DFT results

- C<sub>18</sub>H<sub>15</sub>FO (space group Pc, #7): r2SCAN+rVV10 C 2p orbital occupancy per atom 2.8, mean energy of the filled carbon 2p states measured from the valence band edge -4.40 eV, H 1s orbital occupancy per atom 0.7, mean energy of the filled hydrogen 1s states measured from the valence band edge -5.37 eV, O 2p orbital occupancy per atom 4.4, mean energy of the filled oxygen 2p states measured from the valence band edge -3.43 eV
- LaY2Al6 (space group P6/mmm): DFT-r2SCAN enthalpy of formation -0.51 eV atom⁻¹
- BaAuAl2Si (space group I4mm): DFT-r2SCAN Ba 5p orbital occupancy per atom 5.9, centre of gravity of the occupied Ba 5p states with respect to the Fermi energy -13.33 eV, Au 5d orbital occupancy per atom 9.6, centre of gravity of the occupied Au 5d states with respect to the Fermi energy -5.55 eV, Al 3p orbital occupancy per atom 2.3, centre of gravity of the occupied Al 3p states with respect to the Fermi energy -3.58 eV
- CaKP (space group P4/nmm, #129): DFT-r2SCAN calculated density 1.95 g cm⁻³, ΔE vs. competing phases -71 meV/atom, cohesive energy per atom 3.08 eV atom⁻¹
- Ta<sub>4</sub>MnS<sub>8</sub> (space group P6<sub>3</sub>/mmc, #194): DFT-r2SCAN percent change in lattice parameter a per 1% change in volume 0.18, percentage lattice strain Δc/c at 1% volume dilatation 0.65
- GaAl2As3 (space group P3m1): r2SCAN-L calculated electronic band gap 1.41 eV
- amorphous silicon zirconium phosphorus oxide (Si<sub>0.72</sub>Zr<sub>0.23</sub>P<sub>0.05</sub>O<sub>2.025</sub>): r2SCAN+rVV10 (remark: a learned potential made the glass) mass density (ρ) 2.78 g cm⁻³
- HfTa5C5 (space group C2/m): DFT-r2SCAN average Hf Bader charge 2.03 e, average Ta Bader charge 1.63 e, average C Bader charge -2.03 e
- CuAg<sub>2</sub>PSe<sub>4</sub> (space group I-4, #82): GW (G0W0 from r2SCAN) QP renormalization factor Z<sub>VBM</sub> 0.70, QP weight at the CBM 0.75
- amorphous In17Te75Se8: r2SCAN+rVV10 (remark: a learned potential made the glass) harmonic lattice specific heat C<sub>V</sub> at 500 K 0.203 J/(g K), harmonic lattice specific heat C<sub>V</sub> at 600 K 0.204 J/(g K)
- Nb13In3 (space group Amm2): DFT-r2SCAN stiffness coefficient c<sub>11</sub> 222 GPa, stiffness coefficient c<sub>12</sub> 131 GPa, stiffness coefficient c<sub>13</sub> 128 GPa, stiffness coefficient c<sub>22</sub> 203 GPa, stiffness coefficient c<sub>23</sub> 133 GPa, stiffness coefficient c<sub>33</sub> 202 GPa
- CsZnI3 (space group C2/m), (001) surface, 12.3 Å film: DFT-r2SCAN calculated electronic band gap 3.96 eV
- In<sub>7</sub>Ag<sub>5</sub>Ba (space group Imm2, #44): DFT-r2SCAN principal component of the electric field gradient at the barium site 1.66 ×10²¹ V/m², electric field gradient asymmetry η at the barium nucleus 0.76, Ba NQCC (absolute value) 9.48 MHz, highest Ba NQR frequency 5.17 MHz
- Mo<sub>2</sub>TaLiO<sub>6</sub> (space group R3, #146): r2SCAN+U valence-band separation E<sub>v1</sub> − E<sub>v2</sub> within the VBM spin channel 0.05 eV
- ScNaSi<sub>2</sub>O<sub>6</sub> (space group C2/c, #15), calculated at 300 K: DFT-r2SCAN κ<sub>lat</sub> (a axis) 4.0 W m⁻¹ K⁻¹, lattice thermal conductivity along the b axis 3.9 W m⁻¹ K⁻¹, κ<sub>ph</sub> ∥ c 6.7 W m⁻¹ K⁻¹
- NdKGeS<sub>4</sub> (space group P2<sub>1</sub>, #4), (001) face, terminated by K over S, from the bulk band edges: r2SCAN+rVV10 (remark: 4f levels left out) surface ionisation energy 4.51 eV
- PtFe<sub>2</sub>Mn (space group I4/mmm, #139): DFT-r2SCAN average Mn Bader charge 0.71 e, average Fe Bader charge 0.33 e, average Pt Bader charge -1.37 e
- Sc<sub>2</sub>LiI<sub>6</sub> (space group P-1, #2): r2SCAN+rVV10 shifted to the HSE06 gap threshold energy for direct absorption of 10 per micrometer 1.55 eV, ideal solar conversion efficiency of a 0.5 micron thick PV cell without phonon-assisted absorption 19.5 %
- BaNbO<sub>16</sub>I<sub>5</sub> (space group Cc, #9): DFT-r2SCAN modulus of elasticity in shear 17.6 GPa, E-modulus 44.6 GPa, Poisson's ratio 0.27, calculated density 5.12 g cm⁻³, bulk modulus 32.0 GPa, universal anisotropy index A^U 0.42
- Mg<sub>3</sub>CaBa<sub>2</sub> (space group P4/mmm, #123): DFT-r2SCAN stiffness coefficient c<sub>11</sub> 25.3 GPa, stiffness coefficient c<sub>12</sub> 15.8 GPa, stiffness coefficient c<sub>13</sub> 14.9 GPa, stiffness coefficient c<sub>33</sub> 29.2 GPa, stiffness coefficient c<sub>44</sub> 18.0 GPa, stiffness coefficient c<sub>66</sub> 21.9 GPa
- Ni<sub>2</sub>K<sub>2</sub>RbF<sub>7</sub> (space group I4/mmm, #139): DFT-HSE06 calculated electronic band gap 6.28 eV
- Li<sub>7</sub>AsN<sub>4</sub> (space group P4<sub>2</sub>/nmc, #137): DFT-r2SCAN CBM effective mass 0.47 m_0
- BeLiSb (space group P6<sub>3</sub>mc, #186), (10-10) face, terminated by half a layer of Li over BeSb, from the bulk band edges: DFT-r2SCAN surface ionisation energy 3.00 eV
- Sc3In3HfSe8 (space group R-3m): r2SCAN+rVV10 energy above the convex hull 27 meV/atom, cohesive energy per atom 4.66 eV atom⁻¹, calculated density 5.46 g cm⁻³, heat of formation with spin-orbit effects included -1.396 eV atom⁻¹
- Ga2GeO5 (space group Cmcm), N on O's site, site 4c at 0 0.26 0.25, in the growth that favours it most: r2SCAN with HSE06 band edges (remark: further charges may be stable) formation energy at the VBM for charge state +1 1.77 eV, formation energy at the VBM for charge state 0 3.15 eV, formation energy at the VBM for charge state -1 4.78 eV
- IrCsHBr<sub>6</sub> (space group P1, #1): r2SCAN+rVV10 energy above the convex hull 85 meV/atom, cohesive energy per atom 2.82 eV atom⁻¹, calculated density 4.75 g cm⁻³, heat of formation with spin-orbit effects included -0.654 eV atom⁻¹
- a-Se-Ge-Sb-Sn (22 at.% Ge, 14 at.% Sb and 5 at.% Sn, balance Se): r2SCAN with HSE06's shift (remark: a learned potential made the glass; this method failed a lab check: Tauc gap, between like materials) calculated Tauc band gap 1.347 eV
- SrO (space group P6<sub>3</sub>/mmc, #194), P63/mmc symmetry prior to optimization: PET-OMAD-S (machine-learned potential) bulk modulus K 74 GPa [lab value: SrO (Fm-3m): bulk modulus = 91.2 GPa (adiabatic)]
- chalcopyrite Ga<sub>0.5</sub>Al<sub>0.5</sub>P, Si dopant on a Ga site (Si<sub>Ga</sub>), in the growth limit that most favours this defect: r2SCAN with HSE06 band edges formation energy at the VBM for charge state +1 -1.10 eV, formation energy at the VBM for charge state 0 1.14 eV, formation energy at the VBM for charge state -1 3.73 eV
- TiLaTlS<sub>4</sub> (space group P2<sub>1</sub>/m, #11): r2SCAN+rVV10 shortest Ti–S bond length 2.24 Å, shortest La–S bond length 2.90 Å, shortest Tl–S bond length 3.17 Å
- Mo<sub>10</sub>Ta (space group C2/m, #12), (100) face, film thickness 5.6 Å: DFT-r2SCAN surface energy 3.52 J/m²
- CuYTe<sub>2</sub> (space group P3m1, #156): DFT-r2SCAN (remark: signs depend on the cell's orientation) NLO coefficient d33 -57.8 pm/V, NLO coefficient d22 50.9 pm/V, NLO coefficient d31 -18.4 pm/V